Simulation summary

Zr₂InAl₂ in P4/mbm
functional: r2SCAN
interband ε2 (3 eV): 15
interband ε2 (5 eV): 12

HgZnTe₂ in I4̄2d, pressure: 4.5 GPa
functional: r²SCAN+D4+SOC
volume: 28.8 Å³ per atom

IrPTe in Pbca, P vacancy
functional: DD-RSH-CAM
transition level above valence band (+1/0): 0.79 eV
transition level below conduction band (+1/0): 0.55 eV

Li2TlPO4 in I-42m
functional: PBEsol
formation energy: -2.05 eV per atom

SnTiS₂Se₂ in P3m1, pressure: 4 GPa
functional: r²SCAN+rVV10
volume: 20.9 Å³ per atom

C₁₃H₁₆O₂ in P2₁
functional: r²SCAN+rVV10
electron effective mass: 12.00 electron masses

wurtzite BAs in P63mc
functional: HSE06
remark: with a line 66% as strong at 686 cm⁻¹
strongest Raman line above 50 cm⁻¹ in HSE06: 710 cm⁻¹

cesium cadmium bromide (CsCdBr₃) in P6₃/mmc, negative charge carriers (e⁻)
functional: HSE06 with spin–orbit coupling
highest power factor over relaxation time (with a coefficient of at least 100 microvolt per K, 300 K): 2.4 ×10¹⁰ W/(m K² s)
highest power factor over relaxation time (with a coefficient of at least 100 microvolt per K, 600 K): 6.9 ×10¹⁰ W/(m K² s)
highest power factor over relaxation time (with a coefficient of at least 100 microvolt per K, 900 K): 14 ×10¹⁰ W/(m K² s)

Ti₈ON₇ in Fm3̄m
functional: r2SCAN
volume: 9.5 Å³ per atom

SrCaSn₂Te₄ in P2/m
functional: r²SCAN+rVV10
elastic constant (C44): 38.3 GPa
elastic constant (C55): 38.6 GPa
elastic constant (C66): 26.2 GPa
elastic constant (C15): -16.4 GPa
elastic constant (C25): 16.4 GPa
elastic constant (C35): 0.1 GPa

Ge2.667Si0.333N4 in P63/m, random alloy
functional: HSE06
calculated band gap with spin-orbit coupling: 3.97 eV

PbAs₂Te₄ in R3̄m
functional: r²SCAN+rVV10
formation energy: -0.10 eV per atom

KYCu₂O₄ in P4/mmm
functional: r2SCAN
energy above hull: 6 meV/atom
cohesive energy: 4.91 eV/atom
density: 5.09 g/cm³

indium monotelluride (InTe) in R3m, ε_biax = -3% in the (0001) plane
functional: r²SCAN+D3(BJ)
lowest optical phonon at the zone centre (negative if imaginary): 34.18 cm⁻¹

Mg₅Cd₆ in Cmmm, (1 3 1)-oriented surface
functional: r2SCAN
work function: 3.91 eV

CsGd₂Ag₃Te₅ in Cmcm
functional: r²SCAN+rVV10
quadrupole coupling size (Gd): 152 MHz
highest NQR line (Gd): 78.4 MHz